{"compound": "BiSbS2Te", "space_group": "Cm", "method": "GAM", "conduction-band effective mass [m_e]": 0.31}
{"compound": "monoclinic Na3PrNd2Te6", "space_group": "C2/m", "method": "r2SCAN+rVV10", "conduction-band effective mass [m_e]": 0.44}